Simulation summary

* tetragonal Ti4NiAg (#123), with the lattice vectors of Ti4NiCu: DFT-r2SCAN N(E) within ~0.2 eV of E_F 0.565 states/eV per atom
* HfZr2MoN4 (P3m1): WC N(E) within ~0.2 eV of E_F 0.572 states/eV per atom
* tetragonal InTaNi2 (#123), with the lattice vectors of AlTaNi2: DFT-r2SCAN N(E) within ~0.2 eV of E_F 0.725 states/eV per atom, average Fermi velocity 4.672 10⁵ m/s, Hill shear modulus 64.77 GPa, modulus of elasticity (Hill average) 181.2 GPa, elastic modulus C11 316.8 GPa, elastic modulus C12 283.0 GPa
* Ga2Al2N3P (P3m1): DFT-PBEsol N(E) within ~0.2 eV of E_F 0.053 states/eV per atom
* YPt (Pm-3m): DFT-PBEsol N(E) within ~0.2 eV of E_F 0.533 states/eV per atom, average Fermi velocity 8.214 10⁵ m/s, free-carrier plasma energy averaged over all directions 6.953 eV, directionally averaged resistivity–mean free path product 8.705 10⁻¹⁶ Ω m²
* V6Ni3Pt (Amm2), at 8 GPa: vdW-DF-C09 N(E) within ~0.2 eV of E_F 0.948 states/eV per atom
* hexagonal HgTe (#194), at a pressure of 1 GPa: DFT-PBEsol N(E) within ~0.2 eV of E_F 0.510 states/eV per atom
* Ge3PbC4 (Pm): DFT-r2SCAN N(E) within ~0.2 eV of E_F 0.197 states/eV per atom